Calculated properties

Calculations on Mo₃Fe₃CH₂ (#227) (double counting: fixed, bands: r2scan, kelvin: 600) with r2SCAN+DMFT at 600 K with a fixed double counting yield a magnetic-ion contribution to the states at the poorer edge of the DMFT gap (0 if there is no gap or a wide band sets it) of 0.00 %.
Calculations on intermetallic Ti₃Mn₈Sn₅ (#221) (double counting: fixed, bands: r2scan, kelvin: 600) with r2SCAN+DMFT at 600 K with a fixed double counting yield a magnetic-ion contribution to the states at the poorer edge of the DMFT gap (0 if there is no gap or a wide band sets it) of 0.00 %.
Calculations on NbFeB (P-62m) with r2SCAN+DMFT at 600 K with a fixed double counting yield a magnetic-ion contribution to the states at the poorer edge of the DMFT gap (0 if there is no gap or a wide band sets it) of 0.00 % and a mean persistent Fe moment (DMFT) of 0.43 μB.
Calculations on intermetallic Fe₂MoAl (#225) with r2SCAN+DMFT at 600 K with a fixed double counting yield a magnetic-ion contribution to the states at the poorer edge of the DMFT gap (0 if there is no gap or a wide band sets it) of 0.00 %.
With PBEsol+DMFT at 600 K with a fixed double counting, we obtain for Ga₄Ru₆Mn₂Mo₃Sc (#166) (double counting: fixed, bands: pbesol, kelvin: 600) a magnetic-ion contribution to the states at the poorer edge of the DMFT gap (0 if there is no gap or a wide band sets it) of 0.00 %.
With r2SCAN+DMFT at 600 K with a fixed double counting, we obtain for intermetallic Mn₆Cu₃Ga (#99) (double counting: fixed, kelvin: 600) a magnetic-ion contribution to the states at the poorer edge of the DMFT gap (0 if there is no gap or a wide band sets it) of 0.00 %.
With r2SCAN+DMFT at 600 K with a fixed double counting, we obtain for intermetallic Y₄Mn₃Ga₄Al (#160) (double counting: fixed, kelvin: 600) a magnetic-ion contribution to the states at the poorer edge of the DMFT gap (0 if there is no gap or a wide band sets it) of 0.00 %.
With r2SCAN+DMFT at 600 K with a fixed double counting, we obtain for intermetallic MnCo₃Ga₂ (#65) a magnetic-ion contribution to the states at the poorer edge of the DMFT gap (0 if there is no gap or a wide band sets it) of 0.00 %.
With PBEsol+DMFT at 600 K with a fixed double counting, we obtain for hafnium titanium chromium carbide (HfTiCrC) (#99) (double counting: fixed, bands: pbesol, kelvin: 600) a magnetic-ion contribution to the states at the poorer edge of the DMFT gap (0 if there is no gap or a wide band sets it) of 0.00 %.
Calculations on intermetallic Mn₂CuAl₃ (#12) (double counting: fixed, bands: r2scan, kelvin: 600) with r2SCAN+DMFT at 600 K with a fixed double counting yield a magnetic-ion contribution to the states at the poorer edge of the DMFT gap (0 if there is no gap or a wide band sets it) of 0.00 %.
Calculations on chromium manganese hydride (Cr₂Mn₃H₅) (#12) (double counting: fixed, bands: r2scan, kelvin: 600) with r2SCAN+DMFT at 600 K with a fixed double counting yield a magnetic-ion contribution to the states at the poorer edge of the DMFT gap (0 if there is no gap or a wide band sets it) of 0.00 %.
Calculations on intermetallic Mn₂NbSn (#225) (double counting: fixed, bands: r2scan, kelvin: 600) with r2SCAN+DMFT at 600 K with a fixed double counting yield a magnetic-ion contribution to the states at the poorer edge of the DMFT gap (0 if there is no gap or a wide band sets it) of 0.00 %.
Calculations on yttrium cobalt silicide (YCo₄Si₂) (#136) (double counting: fixed, bands: r2scan, kelvin: 600) with r2SCAN+DMFT at 600 K with a fixed double counting yield a magnetic-ion contribution to the states at the poorer edge of the DMFT gap (0 if there is no gap or a wide band sets it) of 0.00 %.
With r2SCAN+DMFT at 600 K with a fixed double counting, we obtain for Ca2HfMnC2N2 (P63/mmc) (double counting: fixed, bands: r2scan, kelvin: 600) a magnetic-ion contribution to the states at the poorer edge of the DMFT gap (0 if there is no gap or a wide band sets it) of 0.00 %.
Calculations on Ti₈C₃N₄ (#12) with r2SCAN+DMFT at 600 K with a fixed double counting yield a magnetic-ion contribution to the states at the poorer edge of the DMFT gap (0 if there is no gap or a wide band sets it) of 0.00 %.
With r2SCAN+DMFT at 600 K with a fixed double counting, we obtain for LiV2C21S4 (P1) (double counting: fixed, bands: r2scan, kelvin: 600) a magnetic-ion contribution to the states at the poorer edge of the DMFT gap (0 if there is no gap or a wide band sets it) of 0.00 %.